r²SCAN run on PdCaSr3 (C2/m) finished: daylight through a 10 nm film = 59 %, width of hyperbolic range = 0.00 eV, mean interband ε2 from 800 to 2500 nm = 30
r²SCAN run on Sr3GaAlSi2 (Imm2) finished: daylight through a 10 nm film = 29 %, width of hyperbolic range = 0.45 eV, mean interband ε2 from 800 to 2500 nm = 7.6
r²SCAN+rVV10 run on LaSrBa2S4 (P2/m) finished: daylight through a 10 nm film = 94 %, width of hyperbolic range = 0.00 eV, mean interband ε2 from 800 to 2500 nm = 0.61
r²SCAN run on GaAgSr (P6_3/mmc) finished: daylight through a 10 nm film = 51 %, width of hyperbolic range = 0.00 eV, mean interband ε2 from 800 to 2500 nm = 21
r²SCAN+rVV10 run on Y6Ge2BiTe3 (C2/m) finished: daylight through a 10 nm film = 40 %, width of hyperbolic range = 0.00 eV, mean interband ε2 from 800 to 2500 nm = 3.2
r²SCAN run on SnCa2N (Cmcm) finished: daylight through a 10 nm film = 41 %, width of hyperbolic range = 2.07 eV, mean interband ε2 from 800 to 2500 nm = 4.0
r²SCAN+rVV10 run on LaBaCl4 (C2/c) finished: daylight through a 10 nm film = 81 %, width of hyperbolic range = 0.89 eV, mean interband ε2 from 800 to 2500 nm = 0.59
r²SCAN run on Sn2Li4Na3 (P-3m1) finished: daylight through a 10 nm film = 55 %, width of hyperbolic range = 0.23 eV, mean interband ε2 from 800 to 2500 nm = 11